Calculated properties

r²SCAN run on triclinic GaPt2Pd4 [P1, triclinic] finished: energy above hull (E_hull) = 17 meV atom⁻¹, cohesive energy = 4.66 eV/atom, N(E_F) = 0.99 per eV per atom, unrenormalised electronic heat capacity coefficient = 16.31 mJ/(mol K²), density ρ = 14.12 g/cc, DFT+SOC formation energy = -0.285 eV/atom
PBEsol+DMFT run on orthorhombic Co4Ca2B4ON [Cmmm, orthorhombic] finished: electronic specific heat coefficient C_el/T = 21.40 mJ/(mol K²)
r²SCAN run on monoclinic NiBa2P3 [P21/c, monoclinic] finished: energy above hull (E_hull) = 44 meV atom⁻¹, cohesive energy = 4.16 eV/atom, N(E_F) = 0.48 per eV per atom, unrenormalised electronic heat capacity coefficient = 6.72 mJ/(mol K²), density ρ = 4.89 g/cc
r2SCAN, harmonic, at constant volume run on Ti4Ni2O [Fd-3m] finished: r2SCAN harmonic phonon heat capacity at 298 K = 153.3 J/(mol K)
PET-OMAD-S (machine-learned potential) run on tetragonal BeMgGe2As4 [I-4, tetragonal] finished: lowest q = 0 optical phonon frequency ν_opt (minus sign if imaginary) = 72.83 cm-1, isotropically averaged linear thermal expansion coefficient (TEC) at 300 K = 6.111 ppm/°C, Grüneisen constant γ at 300 K = 0.669, isobaric heat capacity C_p at T = 300 K = 179.60 J/(mol K), entropy at 298.15 K = 242.96 J/(mol K)
PET-MAD, harmonic, at constant volume, on a structure that the potential relaxed and DFT didn't run on monoclinic TiGaBa3N4 [C2/c, monoclinic] finished: MLIP harmonic C_V(298 K) = 188.1 J/(mol K)
r²SCAN run on tetragonal In4Hf3 [P4/mbm, tetragonal] finished: energy above hull (E_hull) = 132 meV atom⁻¹, cohesive energy = 4.22 eV/atom, N(E_F) = 0.70 per eV per atom, unrenormalised electronic heat capacity coefficient = 11.62 mJ/(mol K²), density ρ = 10.16 g/cc, DFT+SOC formation energy = -0.127 eV/atom
r²SCAN run on tetragonal Ga5AuSc [P4/mmm, tetragonal] finished: energy above hull (E_hull) = 94 meV atom⁻¹, cohesive energy = 3.39 eV/atom, N(E_F) = 0.34 per eV per atom, unrenormalised electronic heat capacity coefficient = 5.60 mJ/(mol K²), density ρ = 7.75 g/cc, DFT+SOC formation energy = -0.307 eV/atom
PBEsol+DMFT run on TiZrSi, (001)-oriented film, ~7 Å thick, indexed on the ordered crystal's axes finished: electronic specific heat coefficient C_el/T = 9.033 mJ/(mol K²)
r²SCAN run on tetragonal MgBaGe [P4/nmm, tetragonal] finished: energy above hull (E_hull) = 0.0 meV atom⁻¹, cohesive energy = 3.19 eV/atom, N(E_F) = 0.08 per eV per atom, unrenormalised electronic heat capacity coefficient = 0.54 mJ/(mol K²), density ρ = 4.51 g/cc; vs measured: density = 4.54 g/cm³ (anti-PbFCl type, directly measured density)
r²SCAN run on tetragonal Mo3B2 [P4/mbm, tetragonal] finished: heat capacity at constant pressure (T = 300 K) = 102.5 J/(mol K), specific heat c at T = 300 K = 0.331 J/(g K), electronic heat capacity = 1.5 J/(mol K)
r²SCAN run on rhombohedral ScCu3S3 [R-3, rhombohedral] finished: vibrational entropy at 50 K = 25.2 J/(mol K), vibrational entropy at 100 K = 77.7 J/(mol K), vibrational entropy at 200 K = 165.9 J/(mol K), vibrational entropy at 298 K = 228.2 J/(mol K), vibrational entropy at 600 K = 345.1 J/(mol K), vibrational entropy at 1000 K = 433.3 J/(mol K)